DFT results

tetragonal Na2CaUF8 (I-4m2, tetragonal) was studied in r2SCAN+U, where its energy above hull equals 9 meV/atom and its density equals 4.84 g/cm³.
Ba2SrSeO6 (Fm-3m) was studied in r2SCAN, where its energy above hull equals 0.0 meV/atom, its cohesive energy equals 4.86 eV/atom and its density equals 6.07 g/cm³.
Within r2SCAN, cubic Pm(BH4)3 (Fm-3c, cubic) (remark: 4f levels left out) is found to have an energy above hull of 0.0 meV/atom and a density of 1.74 g/cm³.
Within r2SCAN+rVV10, orthorhombic AgBi2InSe5 (Cmc21, orthorhombic) is found to have an energy above hull of 56 meV/atom, a cohesive energy of 3.12 eV/atom, a density of 7.03 g/cm³ and a formation energy with spin-orbit coupling of -0.358 eV/atom.
trigonal KLaAg2Sb2 (P-3m1, trigonal) was studied in r2SCAN+rVV10, where its energy above hull equals 0.0 meV/atom, its cohesive energy equals 3.56 eV/atom, its density equals 6.12 g/cm³ and its formation energy with spin-orbit coupling equals -0.718 eV/atom.
AmO2F2 (R-3m) was studied in r2SCAN+rVV10, where its energy above hull equals 90 meV/atom, its cohesive energy equals 4.77 eV/atom, its density equals 7.01 g/cm³ and its formation energy with spin-orbit coupling equals -2.843 eV/atom. As measured, it has a density of 6.6 g/cm³ (X-ray diffraction).
Within r2SCAN+U, Sr2YMnO5 (Cmc21) is found to have an energy above hull of 92 meV/atom and a density of 5.12 g/cm³.
Within r2SCAN+rVV10, rhombohedral ditin trioxide (R-3, rhombohedral) is found to have an energy above hull of 85 meV/atom, a cohesive energy of 4.77 eV/atom, a density of 5.64 g/cm³ and a formation energy with spin-orbit coupling of -1.664 eV/atom.
monoclinic Na2GaRhO4 (P2/m, monoclinic) was studied in r2SCAN, where its energy above hull equals 2 meV/atom, its cohesive energy equals 4.43 eV/atom and its density equals 5.59 g/cm³.
Within r2SCAN, monoclinic CaTi(PO4)2 (C2/m, monoclinic) is found to have an energy above hull of 9 meV/atom, a cohesive energy of 5.94 eV/atom and a density of 3.16 g/cm³.
Within r2SCAN, orthorhombic Cu2CdSiTe2S2 (Fmm2, orthorhombic) is found to have an energy above hull of 77 meV/atom, a cohesive energy of 3.38 eV/atom, a density of 5.23 g/cm³ and a formation energy with spin-orbit coupling of -0.375 eV/atom.
Within r2SCAN+rVV10, Sr2Ga (I4/mmm) is found to have an energy above hull of 39 meV/atom, a cohesive energy of 2.61 eV/atom and a density of 3.69 g/cm³.
rhombohedral Hf3TiSe8 (R-3m, rhombohedral) was studied in r2SCAN+rVV10, where its energy above hull equals 21 meV/atom, its cohesive energy equals 5.35 eV/atom, its density equals 6.69 g/cm³ and its formation energy with spin-orbit coupling equals -1.463 eV/atom.
Within r2SCAN, triclinic Zr2ON2 (P1, triclinic) is found to have an energy above hull of 61 meV/atom, a cohesive energy of 7.10 eV/atom and a density of 6.20 g/cm³.
tetragonal BaEuI2F2 (P4mm, tetragonal) was studied in r2SCAN+rVV10, where its energy above hull equals 23 meV/atom, its cohesive energy equals 4.68 eV/atom, its density equals 5.99 g/cm³ and its formation energy with spin-orbit coupling equals -3.119 eV/atom.
Within r2SCAN+U, orthorhombic FeZrF6 (Immm, orthorhombic) is found to have an energy above hull of 22 meV/atom and a density of 3.20 g/cm³.
C10H6F4O4 (P21/c) was studied in r2SCAN+rVV10, where its energy above hull equals 318 meV/atom, its cohesive energy equals 5.07 eV/atom and its density equals 1.87 g/cm³.
triclinic C16H14N2O4S (P-1, triclinic) was studied in r2SCAN+rVV10, where its energy above hull equals 216 meV/atom, its cohesive energy equals 5.09 eV/atom and its density equals 1.54 g/cm³.
Within r2SCAN+U+rVV10, trigonal KNiRuBr6 (P312, trigonal) is found to have an energy above hull of 45 meV/atom and a density of 4.25 g/cm³.
monoclinic K3Sm2DyS6 (C2/m, monoclinic) was studied in r2SCAN+rVV10 (remark: 4f levels left out), where its energy above hull equals 1 meV/atom and its density equals 4.08 g/cm³.
beta-lithium gallium oxide was studied in r2SCAN, where its energy above hull equals 0.0 meV/atom, its cohesive energy equals 4.74 eV/atom and its density equals 4.21 g/cm³. In the lab, it shows a density of 4.19 g/cm³ (orthorhombic, class 2mm).
Within r2SCAN+U, ZnFeF5·2H2O (Imma) is found to have an energy above hull of 0.0 meV/atom and a density of 3.21 g/cm³.
triclinic C14H6N2O4 (P-1, triclinic) was studied in r2SCAN+rVV10, where its energy above hull equals 167 meV/atom, its cohesive energy equals 5.81 eV/atom and its density equals 1.77 g/cm³.
monoclinic InAlF6 (C2/m, monoclinic) was studied in r2SCAN+rVV10, where its energy above hull equals 80 meV/atom, its cohesive energy equals 4.76 eV/atom and its density equals 4.49 g/cm³.